According to DFT (r2SCAN), Ca₆Si₂O (No. 14) has an avg. Bader charge (Ca) of 1.29 e, an avg. Bader charge (Si) of -2.60 e and an avg. Bader charge (O) of -1.57 e.
According to DFT (r2SCAN), Sc4Ni2PdAg (R-3m) has an avg. Bader charge (Sc) of 1.53 e, an avg. Bader charge (Ni) of -1.44 e, an avg. Bader charge (Pd) of -1.81 e and an avg. Bader charge (Ag) of -1.45 e.
According to r2SCAN+U, CaV2O4 (P21/m) has an avg. Bader charge (Ca) of 1.60 e, an avg. Bader charge (V) of 1.90 e and an avg. Bader charge (O) of -1.35 e.
At the DFT (r2SCAN) level, Ca(BF₄)₃ (No. 176) shows an avg. Bader charge (Ca) of 1.77 e, an avg. Bader charge (B) of 2.52 e and an avg. Bader charge (F) of -0.78 e.
At the DFT (r2SCAN) level, AgSeF5 (Cc) shows an avg. Bader charge (Ag) of 0.85 e, an avg. Bader charge (Se) of 2.42 e and an avg. Bader charge (F) of -0.65 e.
According to DFT (r2SCAN), Mn₂Pd₉Te (No. 123) has an avg. Bader charge (Mn) of 0.97 e, an avg. Bader charge (Pd) of -0.25 e and an avg. Bader charge (Te) of 0.35 e.
According to DFT (r2SCAN), CaCuSn₂ (No. 71) has an avg. Bader charge (Ca) of 1.39 e, an avg. Bader charge (Cu) of -0.47 e and an avg. Bader charge (Sn) of -0.46 e.
At the DFT (r2SCAN) level, Zr₃Fe₄Sn₄ (No. 62) shows an avg. Bader charge (Zr) of 1.31 e, an avg. Bader charge (Fe) of -0.20 e and an avg. Bader charge (Sn) of -0.78 e.
At the DFT (r2SCAN) level, V2Mo3Cr4 (P-3m1) shows an avg. Bader charge (V) of 0.66 e, an avg. Bader charge (Mo) of -0.43 e and an avg. Bader charge (Cr) of -0.01 e.
According to DFT (r2SCAN), Sr₂SeF₂ (No. 139) has an avg. Bader charge (Sr) of 1.62 e, an avg. Bader charge (Se) of -1.51 e and an avg. Bader charge (F) of -0.86 e.
According to r2SCAN+rVV10, Ba₄AsN (No. 10) has an avg. Bader charge (Ba) of 0.99 e, an avg. Bader charge (As) of -1.82 e and an avg. Bader charge (N) of -1.86 e.
According to r2SCAN+rVV10, K₂PrInI₆ (No. 146) has an avg. Bader charge (K) of 0.84 e, an avg. Bader charge (Pr) of 1.92 e, an avg. Bader charge (In) of 0.66 e and an avg. Bader charge (I) of -0.71 e.
According to r2SCAN+rVV10, Er₆MnBi₂ (No. 189) has an avg. Bader charge (Er) of 1.07 e, an avg. Bader charge (Mn) of -2.47 e and an avg. Bader charge (Bi) of -1.97 e.
According to DFT (r2SCAN), Nb₂FeAl₃ (No. 194) has an avg. Bader charge (Nb) of 0.50 e, an avg. Bader charge (Fe) of -2.36 e and an avg. Bader charge (Al) of 0.45 e.
At the r2SCAN+U level, YMoF₆ (No. 148) shows an avg. Bader charge (Y) of 2.43 e, an avg. Bader charge (Mo) of 2.23 e and an avg. Bader charge (F) of -0.78 e.
At the DFT (r2SCAN) level, Sc₅Co₄Au (No. 123) shows an avg. Bader charge (Sc) of 1.46 e, an avg. Bader charge (Co) of -1.45 e and an avg. Bader charge (Au) of -1.46 e.
At the r2SCAN+rVV10 level, LaCrSb₃ (No. 57) shows an avg. Bader charge (La) of 1.49 e, an avg. Bader charge (Cr) of 0.67 e and an avg. Bader charge (Sb) of -0.72 e.
At the DFT (r2SCAN) level, YPdPtAl (No. 186) shows an avg. Bader charge (Y) of 1.80 e, an avg. Bader charge (Pd) of -1.29 e, an avg. Bader charge (Pt) of -2.21 e and an avg. Bader charge (Al) of 1.70 e.
At the r2SCAN+rVV10 level, K₂SnBr₄ (No. 18) shows an avg. Bader charge (K) of 0.85 e, an avg. Bader charge (Sn) of 1.20 e and an avg. Bader charge (Br) of -0.72 e.
According to DFT (r2SCAN), Mo₂Pd₃Pt (No. 25) has an avg. Bader charge (Mo) of 0.93 e, an avg. Bader charge (Pd) of -0.39 e and an avg. Bader charge (Pt) of -0.68 e.
At the DFT (r2SCAN) level, Sr₂Rh₄PtB₄ (No. 69) shows an avg. Bader charge (Sr) of 1.39 e, an avg. Bader charge (Rh) of -0.41 e, an avg. Bader charge (Pt) of -0.83 e and an avg. Bader charge (B) of -0.08 e.
According to DFT (r2SCAN), Y₄AlSb (No. 216) has an avg. Bader charge (Y) of 1.07 e, an avg. Bader charge (Al) of -2.10 e and an avg. Bader charge (Sb) of -2.13 e.
According to DFT (r2SCAN), MgIrGa (No. 187) has an avg. Bader charge (Mg) of 1.63 e, an avg. Bader charge (Ir) of -1.76 e and an avg. Bader charge (Ga) of 0.13 e.
At the DFT (r2SCAN) level, BiNF₃ (No. 15) shows an avg. Bader charge (Bi) of 2.24 e, an avg. Bader charge (N) of 0.00 e and an avg. Bader charge (F) of -0.75 e.